First-principles data

According to r2SCAN+U, LiMgWF6 (space group P-31c) has an energy above hull of 85 meV/atom and a density of 5.20 g/cm³.
At the r²SCAN level, Sc8FeGa3 (space group P63mc) shows a volume of 20.2 Å³/atom.
According to r²SCAN, orthorhombic LiAu5 (space group No. 65) has a mean interband ε2 from 800 to 2500 nm of 35.
According to r²SCAN, tetragonal TiNiP2 (space group No. 129) has a quadrupole coupling size (Ni) of 12.9 MHz and a highest NQR line (Ni) of 6.45 MHz.